Q: What does r2SCAN+rVV10 give for CrW3S8 (P-6m2, no. 187)?
A: The mass per unit volume is 6.64 g/cm^3.

Task: estimate the r2SCAN+U result for InTiMoO6 (P4_2nm, no. 102).
Answer: density of states effective mass for electrons 5.6 m0, conduction band effective density of states N_c at 300 K 3.4e+20 cm⁻³, spacing of the two lowest conduction bands in the spin channel of the CBM 0.00 eV, m_h* 16 m0, valence band DOS mass 19 m0 and effective density of states for holes at T = 300 K 2e+21 cm⁻³